DFT results

1. Ba3CdIn2 [P-3m1]: DFT (PBE) unit cell volume (Z = 1) 233.5 Å³
2. LiCu6In [P-6m2]: DFT (r2SCAN) cell volume V 103.3 Å³, number of atoms in the cell 8
3. tetragonal Cd3Hg2S5 [I-4m2, #119]: DFT (r2SCAN) volume of the unit cell 512.8 Å³, number of formula units Z 2, volume per atom 25.64 Å³
4. triclinic C15H15Cl2N3O4 [P-1, #2]: r2SCAN+rVV10 cell volume (Z = 2) 792.5 Å³